{"compound": "CuAlTeS", "space_group": "Cc, No. 9", "system": "Mg dopant on a Cu site", "method": "r2SCAN with HSE06 band edges", "remark": "further charges may be stable", "(+1/−1) CTL above the VBM [eV]": 2.11, "(+1/−1) CTL below the CBM [eV]": 0.38}
{"compound": "Na₂Be₂F₇", "space_group": "C2/m, No. 12", "method": "hybrid DFT (HSE06)", "maximum absolute site-projected moment within F spheres [μB]": 0.45}